formula; symmetry; case; method; minimum optical phonon frequency ω_min at the Γ point (imaginary modes negative) [cm^-1]
NbPt6Sn; P4/mmm; -; MACE-MPA-0 (machine-learned potential); 58.76
γ-H4NBr; -; -0.75% axial strain in the [100] direction; PBEsol+D3; 80.23